Calculated properties

## Zr6FeSe2 (No. 189)
r2SCAN results
density: 7.258 g/cm³
mean distance to the nearest neighbour: 2.736 Å
lattice constant a: 7.547 Å
lattice constant c: 3.530 Å
mean distance from Zr to its 2 nearest neighbours: 2.718 Å

## C11H20N2Te3 (No. 1)
rVV10 results
density: 2.222 g/cm³
mean distance to the nearest neighbour: 1.212 Å
lattice constant a: 6.742 Å
lattice constant b: 7.941 Å
lattice constant c: 8.619 Å
mean distance from the Te site to its first shell of neighbours: 2.057 Å

## non-crystalline Si0.82Ta0.18O1.134N0.638
a learned potential results
density: 3.657 g/cm³
number density: 73.787 atoms/nm³
mean coordination of the cations: 4.176

## CdSc2Zn (P4/mmm)
r2SCAN results
density: 5.527 g/cm³
mean distance to the nearest neighbour: 2.929 Å
mean distance from Cd to its 14 nearest neighbours: 3.212 Å

## TiCoPd2 (No. 123)
PBEsol results
density: 9.89 g/cm³
energy above competing phases: 73 meV/atom
states at Fermi level: 0.60 per eV per atom

## Sr2TeBr2 (P-3m1)
r2SCAN+rVV10 results
density: 4.40 g/cm³
energy above competing phases: 29 meV/atom
cohesive energy: 4.11 eV/atom

## AcPd2Ge2 (C2/c)
r2SCAN results
density: 9.11 g/cm³
energy above competing phases: 48 meV/atom
cohesive energy: 4.70 eV/atom
states at Fermi level: 0.51 per eV per atom

## Pb3Si13 (No. 160)
r2SCAN results
density: 4.406 g/cm³
mean distance to the nearest neighbour: 2.402 Å
lattice constant a: 4.021 Å
lattice constant c: 79.65 Å
mean distance from the Pb site to its 4 nearest neighbours: 2.589 Å